Computed values

formula; space group; method; result
SrAgSbTe3; P21/m; r²SCAN+rVV10; "tellurium 5s band centre (filled states only, valence band top at zero) -10.97 eV; 5p orbital population per Te atom (occupied states) 4.7; tellurium 5p band centre (filled states only, valence band top at zero) -2.38 eV"
Mg2Ga2Te2S3; P-3m1; r²SCAN+rVV10; "tellurium 5p band centre (filled states only, valence band top at zero) -2.52 eV; 3p orbital population per S atom (occupied states) 5.2; sulfur 3p band centre (filled states only, valence band top at zero) -2.17 eV"
defect chalcopyrite HgGa2Se4; I-4; r²SCAN+rVV10; selenium 4p band centre (filled states only, valence band top at zero) -2.30 eV
Sb2AsS2; C2/m; r²SCAN+rVV10; "arsenic 4p band centre (filled states only, valence band top at zero) -3.23 eV; 3p orbital population per S atom (occupied states) 4.6; sulfur 3p band centre (filled states only, valence band top at zero) -3.38 eV"
Cs2Pb2TeS2; C2/m; r²SCAN+rVV10; "tellurium 5s band centre (filled states only, valence band top at zero) -9.70 eV; 5p orbital population per Te atom (occupied states) 4.9; tellurium 5p band centre (filled states only, valence band top at zero) -0.90 eV; 3p orbital population per S atom (occupied states) 4.8; sulfur 3p band centre (filled states only, valence band top at zero) -2.27 eV"
elpasolite Cs2LiUCl6; -; r²SCAN+U; chlorine 3p band centre (filled states only, valence band top at zero) -4.14 eV
Tl6SCl4; P4/mnc; r²SCAN+rVV10; chlorine 3p band centre (filled states only, valence band top at zero) -2.83 eV
Rb4GeWSe6; P1; r²SCAN+rVV10; "tungsten 5d band centre (filled states only, valence band top at zero) -3.11 eV; 4p orbital population per Se atom (occupied states) 4.7; selenium 4p band centre (filled states only, valence band top at zero) -2.52 eV"
Rb2KPaCl8; P2/m; r²SCAN+rVV10; "protactinium 5f band centre (filled states only, valence band top at zero) -3.26 eV; 3p orbital population per Cl atom (occupied states) 5.4; chlorine 3p band centre (filled states only, valence band top at zero) -2.80 eV"
NaBa3US6; R-3c; r²SCAN+rVV10; sulfur 3p band centre (filled states only, valence band top at zero) -1.87 eV
Rb2SnAs2; Ibam; r²SCAN+rVV10; "arsenic 4s band centre (filled states only, valence band top at zero) -9.69 eV; 4p orbital population per As atom (occupied states) 4.1; arsenic 4p band centre (filled states only, valence band top at zero) -1.53 eV"
ZnInGaTe3S; P1; r²SCAN+rVV10; "gallium 4s band centre (filled states only, valence band top at zero) -7.07 eV; 4p orbital population per Ga atom (occupied states) 1.9; 5s orbital population per Te atom (occupied states) 1.7; tellurium 5s band centre (filled states only, valence band top at zero) -10.73 eV; 5p orbital population per Te atom (occupied states) 4.5; tellurium 5p band centre (filled states only, valence band top at zero) -2.16 eV"
CsCeIn2Br6; R3; r²SCAN+U; "indium 5s band centre (filled states only, valence band top at zero) -2.42 eV; 5p orbital population per In atom (occupied states) 0.8; 4p orbital population per Br atom (occupied states) 5.4; bromine 4p band centre (filled states only, valence band top at zero) -2.30 eV"
TlFe2SnCl8; P1; r²SCAN+U+rVV10; "tin 5s band centre (filled states only, valence band top at zero) -4.73 eV; 5p orbital population per Sn atom (occupied states) 1.4; 3p orbital population per Cl atom (occupied states) 5.5; chlorine 3p band centre (filled states only, valence band top at zero) -2.72 eV"
RbLaSe2; P63/mmc; r²SCAN+rVV10; selenium 4p band centre (filled states only, valence band top at zero) -0.97 eV
KAcSnSe3; P21/m; r²SCAN+rVV10; "tin 5s band centre (filled states only, valence band top at zero) -5.94 eV; 5p orbital population per Sn atom (occupied states) 2.0; 4p orbital population per Se atom (occupied states) 4.7; selenium 4p band centre (filled states only, valence band top at zero) -1.94 eV"
Rb2MnHf2Se6; C2/m; r²SCAN+rVV10; selenium 4p band centre (filled states only, valence band top at zero) -2.50 eV
Rb2LiGeBr5; Cmc21; r²SCAN+rVV10; bromine 4p band centre (filled states only, valence band top at zero) -1.64 eV
Rb2TlZnCl5; I4/mcm; r²SCAN+rVV10; "zinc 3d band centre (filled states only, valence band top at zero) -5.45 eV; 3p orbital population per Cl atom (occupied states) 5.7; chlorine 3p band centre (filled states only, valence band top at zero) -1.55 eV"
BiAtBr4; C2/c; r²SCAN+rVV10; bromine 4p band centre (filled states only, valence band top at zero) -2.31 eV
Rb3Tl3ZnCl8; R-3m; r²SCAN+rVV10; "zinc 3d band centre (filled states only, valence band top at zero) -5.13 eV; 3p orbital population per Cl atom (occupied states) 5.6; chlorine 3p band centre (filled states only, valence band top at zero) -1.56 eV"
K2PuCl5; Pnma; r²SCAN+U; chlorine 3p band centre (filled states only, valence band top at zero) -2.52 eV
CsYCoSe3; Cmcm; r²SCAN+rVV10; selenium 4p band centre (filled states only, valence band top at zero) -2.19 eV
Ba3GaSb3; Cmce; r²SCAN+rVV10; "antimony 5s band centre (filled states only, valence band top at zero) -8.38 eV; 5p orbital population per Sb atom (occupied states) 4.5; antimony 5p band centre (filled states only, valence band top at zero) -1.41 eV"